DFT results

With r²SCAN, we obtain for In₂Pd₃ (space group P3̄m1) a cell volume V of 94.71 Å³, a number of atoms in the cell of 5 and a volume per atom of 18.94 Å³.

Calculations on NaBa2CuO4 (space group I4/mmm) with r²SCAN yield a unit cell volume of 255.7 Å³ and a number of atoms in the cell of 16.

With r²SCAN, we obtain for pyrite-type magnesium peroxide a unit cell volume of 112.4 Å³ and a number of formula units Z of 4.

With r²SCAN, we obtain for Ti₂Na₂RbCsO₆ (space group Amm2) a volume of the unit cell of 368.0 Å³, a number of formula units Z of 2 and a volume per atom of 15.34 Å³.

Calculations on bismuth vanadate (space group C2) with r²SCAN+SOC yield a conventional cell volume (Z = 2) of 188.2 Å³ and a volume per atom of 15.68 Å³.

With OFR2, we obtain for ordered VNbMo₀.₅W₀.₅P₃ (space group R3) a unit-cell volume (hexagonal axes) of 521.3 Å³ and a number of atoms in the cell of 36.

Calculations on InAu₄Zr (space group Cmmm) with r²SCAN yield a unit cell volume (12 atoms) of 223.9 Å³ and a volume per atom of 18.66 Å³.

Calculations on Mn₂LaCaO₆ (space group P2₁/m) with r²SCAN+U yield a unit cell volume (Z = 2) of 225.4 Å³.

Calculations on ZnPt₅Sc₂ (space group Pbam) with PBEsol yield a unit cell volume of 245.4 Å³, a number of formula units Z of 2 and a volume per atom of 15.34 Å³.

Calculations on lead(II) oxide (space group Pnma) with LDA (remark: doubtful) yield a unit cell volume of 142.8 Å³ and a number of formula units Z of 4.

Calculations on Al₂RbCsAs₂O₇ (space group Imm2) with r²SCAN yield a cell volume V (Z = 2) of 475.5 Å³.

Calculations on AuCuY₁₀ (space group I4/mmm) with PBEsol yield a unit-cell volume (Z = 2) of 669.4 Å³ and a volume per atom of 27.89 Å³.

Calculations on beta-Pd3Mg (space group Pm-3m) with MACE-MPA-0 (machine-learned potential) yield a volume of the unit cell (Z = 1) of 63.50 Å³.

Calculations on Zn₂Au₃Y (space group P6₃/mmc) with r²SCAN yield a unit cell volume (12 atoms) of 222.2 Å³.

Calculations on ordered CoNiSn₀.₅Si₃.₅ (space group Fmm2) with PET-OMat-S (machine-learned potential) yield a conventional cell volume of 666.6 Å³ and a number of atoms in the cell of 48.

With r²SCAN, we obtain for CsCd4P3 (space group R-3m) a cell volume V (hexagonal axes, 24 atoms) of 631.6 Å³.

With r²SCAN, we obtain for Pt₅Pd₅La₂ (space group Pmmm) a unit cell volume of 221.9 Å³ and a number of atoms in the cell of 12.

Calculations on CuYBaS₃ (space group Cmcm) with r²SCAN yield a volume of the conventional unit cell of 555.6 Å³, a number of atoms in the cell of 24 and a volume per atom of 23.15 Å³.

Calculations on BaVF4 (space group Cmc21) with r²SCAN+U yield a unit cell volume (24 atoms) of 371.8 Å³ and a volume per atom of 15.49 Å³.

With PBE+D3(BJ), we obtain for ordered MoS₁.₂₅Se₀.₇₅ (space group P3m1) a conventional cell volume of 217.9 Å³ and a number of atoms in the cell of 12.

Calculations on Zn₃Si₈N₁₀ (space group P2₁/m) with r²SCAN yield a volume of the conventional unit cell (Z = 2) of 538.4 Å³.

With r²SCAN+U, we obtain for V₃Cu₂AgSr₂O₁₂ (space group C2/c) a cell volume V of 1082 Å³ and a number of formula units Z of 4.

With PBE, we obtain for wurtzite gallium nitride a conventional cell volume (Z = 2) of 46.99 Å³.

With r²SCAN+U, we obtain for LiMnVO5 (space group P-1) a unit cell volume of 193.0 Å³ and a number of atoms in the cell of 16.